{"formula": "Nb4Re", "sg": "R-3m", "xc": "r2SCAN", "niobium 4d occupation number per atom": 4.2, "centre of gravity of the occupied Nb 4d states with respect to the Fermi energy [eV]": -1.97, "rhenium 5d occupation number per atom": 5.9, "centre of gravity of the occupied Re 5d states with respect to the Fermi energy [eV]": -2.40}
{"formula": "Ni3Sb2Se2", "sg": "C2/m", "xc": "r2SCAN", "unscreened free-electron (Drude) plasma energy [eV]": 4.07, "lowest principal unscreened plasma frequency [eV]": 3.25, "lowest plasmon excitation energy [eV]": 18.80, "−ε′/ε″ (633 nm)": 0.29, "solar absorptance of an opaque sample [%]": 38, "T_vis of a 10 nm film [%]": 25}
{"formula": "anatase (titanium dioxide)", "case": "complex formed by a F-on-O substitution and a vacant Ti site", "xc": "r2SCAN", "remark": "the host may rearrange around F_O–v_Ti(+2); the host may rearrange around F_O–v_Ti(+1)", "(+/2+) level relative to the valence band maximum [eV]": 0.20}
{"formula": "BaNb2Ni intermetallic", "sg": "Cmce", "xc": "r2SCAN", "density [g/cm³]": 5.46, "decomposition energy (negative if stable) [meV per atom]": 99, "atomisation energy per atom [eV per atom]": 4.92, "total density of states (TDOS) at EF [per eV per atom]": 1.12}
{"formula": "Sc2Ru2Si2C", "sg": "C2/m", "xc": "r2SCAN", "EFG tensor eigenvalue Vzz for Sc [×10²¹ V/m²]": -0.67, "ηQ(Sc)": 0.95, "abs(CQ) for Sc [MHz]": 3.56, "Sc NQR frequency ν_NQR (highest line) [MHz]": 0.690, "EFG tensor eigenvalue Vzz for Ru [×10²¹ V/m²]": 1.80, "ηQ(Ru)": 0.90}
{"formula": "lanthanum silver zinc germanide LaAgZnGe2", "sg": "I-4m2", "xc": "r2SCAN", "density of states at the Fermi level [per eV per atom]": 0.48}
{"formula": "cesium cerium neptunium selenide Cs2CeNp2Se6", "sg": "C2/m", "xc": "r²SCAN+rVV10", "E_hull [meV per atom]": 7, "atomisation energy per atom [eV per atom]": 4.74, "density [g/cm³]": 5.67, "formation enthalpy with spin-orbit coupling [eV per atom]": -1.803}
{"formula": "La6Cu3Ni intermetallic", "sg": "Amm2", "case": "uniaxial strain ε = +0.5% along [010]", "xc": "r2SCAN", "remark": "without LO-TO splitting", "highest Γ-point phonon frequency [cm⁻¹]": 119}
{"formula": "titanium palladium gallium antimonide Ti2Pd2GaSb", "sg": "I-42d", "xc": "PBEsol", "ΔHf [eV per atom]": -0.6}
{"formula": "Y10RuGa3 intermetallic", "sg": "P6_3/mmc", "case": "99Ru Mössbauer spectrum", "xc": "r2SCAN", "ruthenium isomer shift referenced to metallic ruthenium [mm/s]": 0.36, "eQV_zz(Ru) [mm/s]": 0.75, "EFG tensor eigenvalue Vzz for Ru [×10²¹ V/m²]": 9.67, "ηQ(Ru)": 0.00}
{"formula": "Ba2ZnBi3 intermetallic", "sg": "Pmm2", "xc": "r²SCAN+rVV10", "(ρλ)_max (worst transport axis) [×10⁻¹⁶ Ω m²]": 50.8}
{"formula": "o-hafnium oxide", "sg": "Pca2_1", "case": "complex formed by a Sr-on-Hf substitution and a Zr-on-Hf substitution", "xc": "r2SCAN", "remark": "the host may rearrange around Sr_Hf–Zr_Hf(+1)", "(0/+) level relative to the valence band maximum [eV]": 0.04}
{"formula": "Sc2IrZn intermetallic", "sg": "Fm-3m", "xc": "r2SCAN", "atomic volume [A^3/atom]": 17}
{"formula": "In0.875Al0.125Sb–In0.125Al0.1875Ga0.6875Sb heterointerface, (001) orientation, at the in-plane lattice constant of In0.5625Al0.4375Sb", "xc": "HSE06 + SOC", "conduction band discontinuity ΔEc (positive if higher in In0.125Al0.1875Ga0.6875Sb) [eV]": -0.031, "valence band discontinuity ΔEv (positive if higher in In0.875Al0.125Sb) [eV]": -0.036, "theoretical Eg(In0.875Al0.125Sb) [eV]": 0.336, "theoretical Eg(In0.125Al0.1875Ga0.6875Sb) [eV]": 0.268}
{"formula": "Fe13Co3 intermetallic", "sg": "Amm2", "xc": "r2SCAN", "distance between the nearest iron and cobalt atoms [Å]": 2.43}
{"formula": "BaCu2Ga", "sg": "R-3m", "xc": "PBEsol", "density [g/cm³]": 6.37, "decomposition energy (negative if stable) [meV per atom]": -1, "total density of states (TDOS) at EF [per eV per atom]": 0.48}
{"formula": "HfPd2Zn3 intermetallic", "sg": "P4mm", "xc": "r2SCAN", "N(EF) with SOC [per eV per atom]": 0.43}
{"formula": "alpha-Bi2O2(SeO3)", "sg": "Aem2", "case": "electrons", "xc": "r²SCAN + SOC", "S (900 K, doping 1e+18 cm⁻³) [μV/K]": -684, "S (900 K, doping 1e+19 cm⁻³) [μV/K]": -486, "S (900 K, doping 1e+20 cm⁻³) [μV/K]": -289, "S (900 K, doping 1e+21 cm⁻³) [μV/K]": -101}
{"formula": "Hf7Co3 intermetallic", "sg": "P6_3mc", "xc": "r2SCAN", "ΔHf [eV per atom]": -0.2}
{"formula": "wurtzite cadmium telluride", "sg": "P6_3mc", "case": "Y-on-Cd substitution", "xc": "HSE06", "(0/+) level relative to the valence band maximum [eV]": 1.60, "(0/+) level's depth below the conduction band minimum [eV]": 0.01}
{"formula": "Nb3SBr6Cl", "sg": "P3m1", "xc": "HSE06", "theoretical energy gap [eV]": 1.6}
{"formula": "Hf2NbGa2 intermetallic", "sg": "P4/mbm", "xc": "r2SCAN", "total magnetic moment per atom [Bohr magnetons per atom]": 0.0}
{"formula": "strontium gadolinium bismuth oxide Sr2GdBiO6", "sg": "P2_1/c", "xc": "r2SCAN", "splitting between the top valence band and the next same-spin band [eV]": 0.03}
{"formula": "Ru(0001) covered by YRh2(111)", "xc": "r²SCAN+rVV10", "work of separation W_sep [J/m^2]": 3.90, "shortest interfacial contact distance [Å]": 2.50, "Φ(YRh2) − Φ(Ru) [eV]": -1.46}